Simulation summary

r2SCAN+rVV10 gives Cmcm KCuO2(110) on R-3 Ba2BiSbO6(0001) a W_sep of 0.651 J/m2, a minimum interfacial distance of 2.61 Å and a dipole-induced potential shift at the interface of -0.572 eV.
DFT (r2SCAN) predicts that IrCoNi₄Al₆ (I4mm) has a calculated band-gap energy of 0.00 eV.
DFT (r2SCAN) gives Pd₁₂Cu₆Te (R3̄) a volumetric mass density of 10.93 g/cc, an energy above the convex hull of competing phases of 38 meV/atom, an energy of cohesion of 4.04 eV/atom and a density of states at the Fermi level of 0.68 per eV per atom.
DFT (r2SCAN) predicts that Pt8GaAl2 (Immm) has an ε_2^inter(0.5 eV) of 91, an ε_2^inter(0.75 eV) of 61, an ε_2^inter(1 eV) of 43, an ε_2^inter(1.25 eV) of 33, an ε_2^inter(1.5 eV) of 29 and an ε_2^inter(2 eV) of 25.
DFT (r2SCAN) gives Sr(IO3)2·H2O (C2/c) an energy above the convex hull of 5 meV/atom, an energy of cohesion of 3.51 eV/atom, a volumetric mass density of 4.53 g/cc and an energy of formation including the spin-orbit interaction of -1.097 eV/atom. Experiment gives Sr(IO3)2(H2O)1 (phase not stated) a formation enthalpy of -1310.4 kJ/mol (298 K).
hybrid DFT (HSE06) predicts that Rb2K2OBr2 (I4/mmm) (remark: doubtful) has a harmonic mean of the directional hole effective masses of 1.677 m0.
r2SCAN + SOC gives holes in the valence band of cubic GaN a S at carrier concentration 1e+18 cm⁻³ and T = 600 K of 719 μV/K, a S at carrier concentration 1e+19 cm⁻³ and T = 600 K of 520 μV/K, a S at carrier concentration 1e+20 cm⁻³ and T = 600 K of 324 μV/K and a S at carrier concentration 1e+21 cm⁻³ and T = 600 K of 143 μV/K.
DFT (r2SCAN) predicts that BaLa2NbN4 (Cmcm) has a λ at the reflectance dip of 720 nm and a R at the reflectance dip of 8 %.
DFT (r2SCAN) gives Sc₄InAlN₆ (Amm2) a CBM effective mass of 0.36 m0.
r2SCAN+rVV10 gives SrIn2Se4 (I422) an average Bader volume per Sr atom of 20.4 Å3, an average Bader volume per In atom of 18.8 Å3 and an average Bader volume per Se atom of 35.3 Å3.
DFT (r2SCAN) predicts that CrFe7 (I4/mmm) has a mean Bader charge on chromium atoms of 0.50 e and a mean Bader charge on iron atoms of -0.07 e.
r2SCAN+U gives Ca₂CrVO₇ (Cm) a magnetization of 0.072 T.